DFT results

At the r2SCAN+U+rVV10 level, AgCo2F12 [P-1, no. 2] shows a shear modulus of elasticity of 18.9 GPa, a Young's modulus of 46.6 GPa, a Poisson's ratio of 0.23, a density of 4.16 g/cc, a bulk modulus under hydrostatic loading of 28.3 GPa and a universal anisotropy of 0.73.
According to DFT (LDA), TaN2F4 [P-1, no. 2] (ε_[001] = -1.5%, uniaxial) has a DOS within ~0.2 eV of E_F of 0.661 states/eV per atom.
According to r2SCAN+U+rVV10, spinel CoMn2O4 has an E_form of -1.83 eV/atom.
According to DFT (r2SCAN), the (30-31) surface of SrSn3O4 [P-62c] (remark: may be polar) has a surface energy of 0.57 J/m2.